{"formula": "Sn2CaTe3", "sg": "Immm", "xc": "r2SCAN+rVV10", "elastic stiffness C11 [GPa]": 78.8, "elastic stiffness C12 [GPa]": 6.9, "elastic stiffness C13 [GPa]": 46.9, "elastic stiffness C22 [GPa]": 123, "elastic stiffness C23 [GPa]": 6.9, "elastic stiffness C33 [GPa]": 80.9}
{"formula": "La2IrGa3", "sg": "Cm", "xc": "r2SCAN meta-GGA", "elastic stiffness C44 [GPa]": 39.1, "elastic stiffness C55 [GPa]": 27.8, "elastic stiffness C66 [GPa]": 23.5, "elastic stiffness C15 [GPa]": -8.2, "elastic stiffness C25 [GPa]": 15.8, "elastic stiffness C35 [GPa]": -3.7}
{"formula": "Ir4Si5", "sg": "P2_1/m", "xc": "r2SCAN meta-GGA", "elastic stiffness C11 [GPa]": 349, "elastic stiffness C12 [GPa]": 164, "elastic stiffness C13 [GPa]": 123, "elastic stiffness C22 [GPa]": 341, "elastic stiffness C23 [GPa]": 132, "elastic stiffness C33 [GPa]": 440}
{"formula": "Ga2TeSeS", "sg": "Cc", "xc": "r2SCAN+rVV10", "elastic stiffness C46 [GPa]": 1.7}
{"formula": "Ca(H2PO4)2·H2O", "sg": "P-1", "xc": "r2SCAN+rVV10", "elastic stiffness C24 [GPa]": 0.4, "elastic stiffness C25 [GPa]": -2.3, "elastic stiffness C26 [GPa]": 13.5, "elastic stiffness C34 [GPa]": -7.7, "elastic stiffness C35 [GPa]": 1.2, "elastic stiffness C36 [GPa]": -8.4}
{"formula": "AgTe2S4", "sg": "C2/m", "xc": "r2SCAN+rVV10", "elastic stiffness C46 [GPa]": 3.5}
{"formula": "In7Mg12La2", "sg": "P-3", "xc": "r2SCAN meta-GGA", "elastic stiffness C15 [GPa]": -3.2}
{"formula": "Pt4Cu5Ge", "sg": "P-1", "xc": "r2SCAN meta-GGA", "elastic stiffness C24 [GPa]": -7.3, "elastic stiffness C25 [GPa]": 6.9, "elastic stiffness C26 [GPa]": 6.7, "elastic stiffness C34 [GPa]": -6.4, "elastic stiffness C35 [GPa]": -22.3, "elastic stiffness C36 [GPa]": 4.4}
{"formula": "AlSeCl7", "sg": "P1", "xc": "r2SCAN+rVV10", "elastic stiffness C44 [GPa]": 7.4, "elastic stiffness C55 [GPa]": 7.3, "elastic stiffness C66 [GPa]": 9.3, "elastic stiffness C14 [GPa]": 0.1, "elastic stiffness C15 [GPa]": -1.0, "elastic stiffness C16 [GPa]": 1.5}